## SrLaNpO6 (strontium lanthanum neptunium oxide) (space group P-31c)
DFT (r2SCAN) results
energy separation between the two lowest conduction bands: 0.00 eV
effective hole mass: 3.4 mₑ
hole DOS effective mass: 6.8 mₑ
effective density of states in the valence band at 300 K: 4.5e+20 cm⁻³
E(VB) − E(VB−1): 0.16 eV

## TmMo2O7F (space group P2/c)
DFT (r2SCAN) results
energy separation between the two lowest conduction bands: 0.00 eV
effective hole mass: 2.4 mₑ
hole DOS effective mass: 5.1 mₑ
effective density of states in the valence band at 300 K: 2.9e+20 cm⁻³

## CsLaP4O12 (space group P21)
DFT (r2SCAN) results
energy separation between the two lowest conduction bands: 0.00 eV
effective hole mass: 23 mₑ
hole DOS effective mass: 23 mₑ
effective density of states in the valence band at 300 K: 2.8e+21 cm⁻³
E(VB) − E(VB−1): 0.00 eV